Simulation summary

[r2SCAN] AuPd4Sn (C2/m, No. 12), 119Sn Mössbauer spectroscopy: isomer shift at Sn nuclei (CaSnO3 or SnO2 standard) = 1.50 mm/s, Mössbauer quadrupole splitting of tin = -0.68 mm/s, main component V_zz of the EFG tensor at Sn = 8.15 ×10²¹ V/m², asymmetry parameter of the electric field gradient at Sn = 0.20
[r2SCAN] NiSnZn (P4/nmm, No. 129), 119Sn Mössbauer spectroscopy: isomer shift at Sn nuclei (CaSnO3 or SnO2 standard) = 1.95 mm/s, Mössbauer quadrupole splitting of tin = 0.83 mm/s, main component V_zz of the EFG tensor at Sn = -10.1 ×10²¹ V/m², asymmetry parameter of the electric field gradient at Sn = 0.01
[r2SCAN+rVV10] Cs2P2Sn (Ibam, No. 72), 119Sn Mössbauer spectroscopy: isomer shift at Sn nuclei (CaSnO3 or SnO2 standard) = 1.59 mm/s, Mössbauer quadrupole splitting of tin = 0.17 mm/s, main component V_zz of the EFG tensor at Sn = -2.00 ×10²¹ V/m², asymmetry parameter of the electric field gradient at Sn = 0.03
[r2SCAN+rVV10] As4Sn2Sr3 (C2/c, No. 15), 119Sn Mössbauer spectroscopy: isomer shift at Sn nuclei (CaSnO3 or SnO2 standard) = 1.85 mm/s, Mössbauer quadrupole splitting of tin = 0.98 mm/s, main component V_zz of the EFG tensor at Sn = -11.4 ×10²¹ V/m², asymmetry parameter of the electric field gradient at Sn = 0.47
[r2SCAN] BaF6SnV (P1, No. 1), 119Sn Mössbauer spectroscopy: isomer shift at Sn nuclei (CaSnO3 or SnO2 standard) = 3.74 mm/s, Mössbauer quadrupole splitting of tin = 1.48 mm/s, main component V_zz of the EFG tensor at Sn = -17.4 ×10²¹ V/m², asymmetry parameter of the electric field gradient at Sn = 0.41
[r2SCAN+rVV10] Mn4SnTe8 (R-3m, No. 166), 119Sn Mössbauer spectroscopy: isomer shift at Sn nuclei (CaSnO3 or SnO2 standard) = 3.12 mm/s, Mössbauer quadrupole splitting of tin = 0.23 mm/s, main component V_zz of the EFG tensor at Sn = -2.81 ×10²¹ V/m², asymmetry parameter of the electric field gradient at Sn = 0.00
[r2SCAN] La5Mg2Sn (I4/mmm, No. 139), 119Sn Mössbauer spectroscopy: isomer shift at Sn nuclei (CaSnO3 or SnO2 standard) = 1.89 mm/s, Mössbauer quadrupole splitting of tin = 0.36 mm/s, main component V_zz of the EFG tensor at Sn = -4.37 ×10²¹ V/m², asymmetry parameter of the electric field gradient at Sn = 0.00
[r2SCAN] CuO6SnTe (C2/c, No. 15), 119Sn Mössbauer spectroscopy: isomer shift at Sn nuclei (CaSnO3 or SnO2 standard) = 0.18 mm/s, Mössbauer quadrupole splitting of tin = -1.01 mm/s, main component V_zz of the EFG tensor at Sn = 10.7 ×10²¹ V/m², asymmetry parameter of the electric field gradient at Sn = 0.96
[r2SCAN] F6ReSn (Fm-3m, No. 225), 119Sn Mössbauer spectroscopy: isomer shift at Sn nuclei (CaSnO3 or SnO2 standard) = 4.66 mm/s, Mössbauer quadrupole splitting of tin = 0.00 mm/s
[r2SCAN] CaGa2O6Sn (R3, No. 146), 119Sn Mössbauer spectroscopy: isomer shift at Sn nuclei (CaSnO3 or SnO2 standard) = 0.24 mm/s, Mössbauer quadrupole splitting of tin = -0.32 mm/s, main component V_zz of the EFG tensor at Sn = 3.84 ×10²¹ V/m², asymmetry parameter of the electric field gradient at Sn = 0.00
[r2SCAN+rVV10] K2S4Sn (C2/m, No. 12), 119Sn Mössbauer spectroscopy: isomer shift at Sn nuclei (CaSnO3 or SnO2 standard) = 1.38 mm/s, Mössbauer quadrupole splitting of tin = 1.41 mm/s, main component V_zz of the EFG tensor at Sn = -16.6 ×10²¹ V/m², asymmetry parameter of the electric field gradient at Sn = 0.35